Computed values

With AMSET, without screening, in r²SCAN with spin-orbit coupling, we obtain for RhIrS3 (R-3) (temperature: 600, carriers: electrons, doping: 19) a thermoelectric power from AMSET for 10¹⁹ electrons/cm³ at 600 K of -617 μV/K.